Simulation summary

Nd$_2$O$_2$(O$_2$) (#12), hole carriers by r2SCAN + SOC -> thermopower S with 1e+18 carriers/cm³ at 600 K 797 μV K⁻¹, thermopower S with 1e+19 carriers/cm³ at 600 K 599 μV K⁻¹, thermopower S with 1e+20 carriers/cm³ at 600 K 402 μV K⁻¹, thermopower S with 1e+21 carriers/cm³ at 600 K 215 μV K⁻¹
Cu$_2$Ga$_2$Te$_3$Se (#5), conduction electrons by r2SCAN + SOC (remark: The undoped crystal's own electrons and holes change the coefficient by 10 μV/K or more up to 10¹⁸ per cm³ at 900 K, and the second set's often at heavier doping and lower temperature too. Those values hang on the gap, and on giving electrons and holes the same relaxation time. r2SCAN usually makes a gap too narrow. HSE06 gives these bands a gap of 1.19 eV) -> thermopower S with 1e+18 carriers/cm³ at 600 K -363 μV K⁻¹, thermopower S with 1e+19 carriers/cm³ at 600 K -217 μV K⁻¹, thermopower S with 1e+20 carriers/cm³ at 600 K -124 μV K⁻¹
Sn$_2$OF$_2$ (#12), conduction electrons by HSE06 + SOC -> thermopower S with 1e+18 carriers/cm³ at 600 K -600 μV K⁻¹, thermopower S with 1e+19 carriers/cm³ at 600 K -403 μV K⁻¹, thermopower S with 1e+20 carriers/cm³ at 600 K -225 μV K⁻¹, thermopower S with 1e+21 carriers/cm³ at 600 K -99 μV K⁻¹
BaIn$_2$P$_2$ (barium indium phosphide) (#11), hole carriers by HSE06 + SOC -> thermopower S with 1e+18 carriers/cm³ at 600 K 559 μV K⁻¹, thermopower S with 1e+19 carriers/cm³ at 600 K 362 μV K⁻¹, thermopower S with 1e+20 carriers/cm³ at 600 K 176 μV K⁻¹, thermopower S with 1e+21 carriers/cm³ at 600 K 46 μV K⁻¹
PbTe2 (Pa-3), holes by HSE06 + SOC -> thermopower S with 1e+18 carriers/cm³ at 600 K 56 μV K⁻¹, thermopower S with 1e+19 carriers/cm³ at 600 K 149 μV K⁻¹, thermopower S with 1e+20 carriers/cm³ at 600 K 81 μV K⁻¹
Ba3SnP3 (P21/c), holes by HSE06 + SOC -> thermopower S with 1e+18 carriers/cm³ at 600 K 592 μV K⁻¹, thermopower S with 1e+19 carriers/cm³ at 600 K 394 μV K⁻¹, thermopower S with 1e+20 carriers/cm³ at 600 K 205 μV K⁻¹, thermopower S with 1e+21 carriers/cm³ at 600 K 50 μV K⁻¹
Ca2MgSi2O7 (P-421m), holes by HSE06 + SOC -> thermopower S with 1e+18 carriers/cm³ at 600 K 829 μV K⁻¹, thermopower S with 1e+19 carriers/cm³ at 600 K 631 μV K⁻¹, thermopower S with 1e+20 carriers/cm³ at 600 K 433 μV K⁻¹, thermopower S with 1e+21 carriers/cm³ at 600 K 236 μV K⁻¹
Sr$_2$InAlS$_5$ (strontium indium aluminum sulfide) (#36), conduction electrons by HSE06 + SOC -> thermopower S with 1e+18 carriers/cm³ at 600 K -494 μV K⁻¹, thermopower S with 1e+19 carriers/cm³ at 600 K -304 μV K⁻¹, thermopower S with 1e+20 carriers/cm³ at 600 K -164 μV K⁻¹, thermopower S with 1e+21 carriers/cm³ at 600 K -89 μV K⁻¹
Heusler Ru2TiSn (Fm-3m), electrons by HSE06 + SOC -> thermopower S with 1e+18 carriers/cm³ at 600 K -364 μV K⁻¹, thermopower S with 1e+19 carriers/cm³ at 600 K -589 μV K⁻¹, thermopower S with 1e+20 carriers/cm³ at 600 K -398 μV K⁻¹, thermopower S with 1e+21 carriers/cm³ at 600 K -204 μV K⁻¹
ZnInF3 (Cmcm), holes by HSE06 + SOC -> thermopower S with 1e+18 carriers/cm³ at 600 K 523 μV K⁻¹, thermopower S with 1e+19 carriers/cm³ at 600 K 471 μV K⁻¹, thermopower S with 1e+20 carriers/cm³ at 600 K 274 μV K⁻¹, thermopower S with 1e+21 carriers/cm³ at 600 K 65 μV K⁻¹
CuSbS$_3$ (#148), conduction electrons by HSE06 + SOC -> thermopower S with 1e+18 carriers/cm³ at 600 K -450 μV K⁻¹, thermopower S with 1e+19 carriers/cm³ at 600 K -272 μV K⁻¹, thermopower S with 1e+20 carriers/cm³ at 600 K -144 μV K⁻¹, thermopower S with 1e+21 carriers/cm³ at 600 K -50 μV K⁻¹
InNbO$_3$ (indium niobium oxide) (#148), conduction electrons by HSE06 + SOC -> thermopower S with 1e+18 carriers/cm³ at 600 K -770 μV K⁻¹, thermopower S with 1e+19 carriers/cm³ at 600 K -571 μV K⁻¹, thermopower S with 1e+20 carriers/cm³ at 600 K -373 μV K⁻¹, thermopower S with 1e+21 carriers/cm³ at 600 K -173 μV K⁻¹
Pt$_2$In$_2$O$_7$ (platinum indium oxide) (#227), hole carriers by HSE06 + SOC -> thermopower S with 1e+18 carriers/cm³ at 600 K 693 μV K⁻¹, thermopower S with 1e+19 carriers/cm³ at 600 K 495 μV K⁻¹, thermopower S with 1e+20 carriers/cm³ at 600 K 301 μV K⁻¹, thermopower S with 1e+21 carriers/cm³ at 600 K 137 μV K⁻¹
Cd$_2$Si$_2$AsP$_3$ (#5), hole carriers by r2SCAN + SOC -> thermopower S with 1e+18 carriers/cm³ at 600 K 604 μV K⁻¹, thermopower S with 1e+19 carriers/cm³ at 600 K 411 μV K⁻¹, thermopower S with 1e+20 carriers/cm³ at 600 K 250 μV K⁻¹, thermopower S with 1e+21 carriers/cm³ at 600 K 127 μV K⁻¹
SrSiN$_2$ (#14), conduction electrons by r2SCAN + SOC -> thermopower S with 1e+18 carriers/cm³ at 600 K -538 μV K⁻¹, thermopower S with 1e+19 carriers/cm³ at 600 K -346 μV K⁻¹, thermopower S with 1e+20 carriers/cm³ at 600 K -191 μV K⁻¹, thermopower S with 1e+21 carriers/cm³ at 600 K -98 μV K⁻¹
BaH$_2$SiP$_4$O$_{14}$ (#2), hole carriers by r2SCAN + SOC (remark: The holes are so heavy that they may hop rather than move in bands, which the calculation assumes) -> thermopower S with 1e+18 carriers/cm³ at 600 K 804 μV K⁻¹, thermopower S with 1e+19 carriers/cm³ at 600 K 606 μV K⁻¹, thermopower S with 1e+20 carriers/cm³ at 600 K 407 μV K⁻¹, thermopower S with 1e+21 carriers/cm³ at 600 K 207 μV K⁻¹
SrMg5Bi4 (P-3m1), holes by HSE06 + SOC -> thermopower S with 1e+18 carriers/cm³ at 600 K -82 μV K⁻¹, thermopower S with 1e+19 carriers/cm³ at 600 K -55 μV K⁻¹, thermopower S with 1e+20 carriers/cm³ at 600 K 95 μV K⁻¹
kukharenkoite-(La) (Ba$_2$La(CO$_3$)$_3$F), hole carriers by HSE06 + SOC -> thermopower S with 1e+18 carriers/cm³ at 600 K 667 μV K⁻¹, thermopower S with 1e+19 carriers/cm³ at 600 K 469 μV K⁻¹, thermopower S with 1e+20 carriers/cm³ at 600 K 271 μV K⁻¹, thermopower S with 1e+21 carriers/cm³ at 600 K 88 μV K⁻¹
yttrium(III) sulfide (#62), conduction electrons by HSE06 + SOC -> thermopower S with 1e+18 carriers/cm³ at 600 K -484 μV K⁻¹, thermopower S with 1e+19 carriers/cm³ at 600 K -289 μV K⁻¹, thermopower S with 1e+20 carriers/cm³ at 600 K -118 μV K⁻¹
sodium hydrazinidoborane (#14), hole carriers by HSE06 + SOC (remark: The holes are so heavy that they may hop rather than move in bands, which the calculation assumes) -> thermopower S with 1e+18 carriers/cm³ at 600 K 806 μV K⁻¹, thermopower S with 1e+19 carriers/cm³ at 600 K 607 μV K⁻¹, thermopower S with 1e+20 carriers/cm³ at 600 K 408 μV K⁻¹, thermopower S with 1e+21 carriers/cm³ at 600 K 206 μV K⁻¹
Y$_2$AgP$_2$O (#12), hole carriers by r2SCAN + SOC (remark: The undoped crystal's own electrons and holes change the coefficient by 10 μV/K or more up to 10¹⁹ per cm³ at 300 K, up to 10²⁰ at 600 K and up to 10²⁰ at 900 K, and the second set's often at heavier doping and lower temperature too. Those values, of which some even have their sign reversed, hang on the gap, and on giving electrons and holes the same relaxation time. r2SCAN usually makes a gap too narrow. HSE06 gives these bands a gap of 0.35 eV) -> thermopower S with 1e+18 carriers/cm³ at 600 K -1 μV K⁻¹, thermopower S with 1e+19 carriers/cm³ at 600 K 54 μV K⁻¹, thermopower S with 1e+20 carriers/cm³ at 600 K 177 μV K⁻¹, thermopower S with 1e+21 carriers/cm³ at 600 K 62 μV K⁻¹
ordered In$_{0.5}$Ga$_{0.5}$F$_2$ (#15), conduction electrons by HSE06 + SOC -> thermopower S with 1e+18 carriers/cm³ at 600 K -515 μV K⁻¹, thermopower S with 1e+19 carriers/cm³ at 600 K -320 μV K⁻¹, thermopower S with 1e+20 carriers/cm³ at 600 K -159 μV K⁻¹, thermopower S with 1e+21 carriers/cm³ at 600 K -93 μV K⁻¹
SrCaAl2Si2N6 (P1), holes by HSE06 + SOC -> thermopower S with 1e+18 carriers/cm³ at 600 K 651 μV K⁻¹, thermopower S with 1e+19 carriers/cm³ at 600 K 453 μV K⁻¹, thermopower S with 1e+20 carriers/cm³ at 600 K 258 μV K⁻¹, thermopower S with 1e+21 carriers/cm³ at 600 K 94 μV K⁻¹
defect chalcopyrite HgAl$_2$S$_4$, hole carriers by r2SCAN + SOC -> thermopower S with 1e+18 carriers/cm³ at 600 K 816 μV K⁻¹, thermopower S with 1e+19 carriers/cm³ at 600 K 618 μV K⁻¹, thermopower S with 1e+20 carriers/cm³ at 600 K 420 μV K⁻¹, thermopower S with 1e+21 carriers/cm³ at 600 K 223 μV K⁻¹